DFT results

CaC2-type CeC2 / B3LYP / unit cell volume 101.3 Å³ / number of atoms in the cell 6 / volume per atom 16.88 Å³
CaCuTeI (No. 164) / HSE06+D3 / cell volume (8 atoms) 225.1 Å³
Zn3(AsO4)2·8H2O (No. 12) / r2SCAN+rVV10 / unit cell volume 606.1 Å³ / number of formula units Z 2 / volume per atom 8.190 Å³
MgLu2O4 (No. 227) / DFT-PBEsol / cell volume V (Z = 8) 751.1 Å³
Ga2Al2As3Sb (Pm) / MACE-MPA-0 (machine-learned potential) / unit cell volume 198.8 Å³ / number of formula units Z 1 / volume per atom 24.85 Å³
Ti6CuTe2 (No. 189) / DFT-PBEsol / cell volume V 154.1 Å³ / number of formula units Z 1
ScAlN2 (R-3m) / DFT (LDA) / unit-cell volume (hexagonal axes, 12 atoms) 114.5 Å³
Mg3RhCu2 (No. 164) / PET-OMat-S (machine-learned potential) / volume of the conventional unit cell 92.16 Å³ / number of formula units Z 1
BiBr3 (No. 162) / PBE+D3(BJ) / unit cell volume (Z = 2) 282.8 Å³ / volume per atom 35.35 Å³
cotunnite-type SnCl2 (No. 62) / DFT-PBE / conventional cell volume (Z = 4) 370.9 Å³
KPrTe2 (No. 166) / DFT-r2SCAN / unit cell volume (hexagonal axes) 459.7 Å³ / number of atoms in the cell 12 / volume per atom 38.31 Å³
CaPdCuZn (No. 160) / r2SCAN+SOC / unit cell volume (hexagonal axes) 233.7 Å³ / number of formula units Z 3
Pb4CdTe3S2 (No. 44) / DFT-HSE06 / conventional cell volume 604.0 Å³ / number of atoms in the cell 20
epsilon-Ti2N / DFT (LDA) / unit cell volume 70.77 Å³ / number of atoms in the cell 6
B1 SiC / DFT-r2SCAN / unit-cell volume (8 atoms) 65.30 Å³
BaSrI2Br2 (No. 31) / PET-OMat-S (machine-learned potential) / conventional cell volume 440.8 Å³ / number of formula units Z 2 / volume per atom 36.73 Å³